First-principles data

Formula, Space group, Theory, Lattice thermal conductivity estimated with the Slack equation at 300 K [W/mK]
chalcopyrite ZnSnN2, I-42d, Slack's formula on r²SCAN+rVV10's elastic constants, 8.6
Mg₇Ge₂Bi₂, #115, Slack's formula on r²SCAN's elastic constants, 2.1